Calculated properties

r2SCAN+U shifted to the HSE06 gap gives CaLaCoNbO6 in Pc, no. 7 a refractive index n (λ → ∞) of 2.15, an ε_inf of 4.64, a refractive index at 589 nm of 2.22, a double refraction at long wavelengths of 0.024, a Δn(589 nm) of 0.029 and a V_d of 25.
r2SCAN with HSE06 band edges gives Mg on La's site in SrLaInO4 in Pca21 (in the growth that favours it most) a formation energy in the +1 charge state with the Fermi level at the valence band maximum of 1.90 eV, a formation energy in the 0 charge state with the Fermi level at the valence band maximum of 2.16 eV and a formation energy in the -1 charge state with the Fermi level at the valence band maximum of 3.20 eV.
revPBE+D3 predicts that Cr in Im-3m (remark: in its own antiferromagnetic order) has a total magnetic moment per atom of 0.00 μ_B/atom.
HSE06 predicts that C11H14BrNO3 in P21, no. 4 has a calculated energy band gap of 5.73 eV.
r2SCAN gives Ag4Au3In in C2/m, no. 12 a plasma frequency of 7.52 eV, a v_F,rms of 12.0 ×10⁵ m/s, a ρλ of 10.8 ×10⁻¹⁶ Ω m², a minimum plasma energy ħω_p of 7.03 eV, a largest principal plasma frequency of 7.79 eV and a ρλ product along the best axis of 9.74 ×10⁻¹⁶ Ω m².
r2SCAN gives Mg3PdPt2 in Cmmm, no. 65 an electric field gradient V_zz at Pd of 7.23 ×10²¹ V/m², an asymmetry parameter of the electric field gradient at Pd of 0.01, a magnitude of the Pd quadrupole coupling constant of 115 MHz and a Pd NQR frequency ν_NQR (highest line) of 34.6 MHz.
r2SCAN+U gives Na2MnOsO6 in I4/m, no. 87 an average QTAIM atomic volume of Na of 7.9 Å³, an average QTAIM atomic volume of Mn of 7.7 Å³, an average QTAIM atomic volume of Os of 9.3 Å³ and an average QTAIM atomic volume of O of 12.7 Å³.
r2SCAN predicts that C14H12O2 in P-1 has a r2SCAN gap without SOC of 2.64 eV.
BEEF-vdW predicts that TbPtAs in F-43m, no. 216 has a volume of 22.9 Å³/atom.
PET-MAD-S 1.6 (machine-learned potential) predicts that CdSc4P4Se in R3m, no. 160 has a bulk elastic modulus of 66 GPa.
r2SCAN predicts that CrPt2Au in P4/mmm, no. 123 has an electric field gradient V_zz at Cr of 1.18 ×10²¹ V/m², an asymmetry parameter of the electric field gradient at Cr of 0.00, a magnitude of the Cr quadrupole coupling constant of 4.29 MHz and a Cr NQR frequency ν_NQR (highest line) of 2.15 MHz.
r2SCAN+rVV10 predicts that C17H17NO4Zn in C2, no. 5 has a bulk elastic modulus of 12 GPa.